DFT results

crystal	space group	system	functional	result
rhombohedral Mg3Pd3Al	R-3m	-	r2SCAN	avg. Bader vol. (Mg) 6.2 Å3; avg. Bader vol. (Pd) 29.6 Å3; avg. Bader vol. (Al) 12.2 Å3
Nb3B2 (100)/Y2SiO5 (10-1) interface, lattice match 2	-	-	r2SCAN+rVV10	minimum distance across the interface d_min 2.15 Å; interfacial dipole 0.769 eV
monoclinic Rh5Ir2Pt5	C2/m	-	r2SCAN	imaginary dielectric function ε2 (interband only) at 3 eV 14; imaginary dielectric function ε2 (interband only) at 5 eV 4.0
tetragonal FeCrTeO6	P42nm	at 300 K	r2SCAN+U	lattice thermal conductivity 25 W/m·K; isotopically pure lattice thermal conductivity 25 W/m·K; lattice contribution to the thermal conductivity with 100 nm grains 12 W/m·K; phonon thermal diffusivity Dph 8.9 mm²/s; volumetric heat capacity at constant volume 2.80 MJ/(m³ K); anharmonic phonon linewidth as a percentage of phonon frequency (weighted by heat capacity) 0.84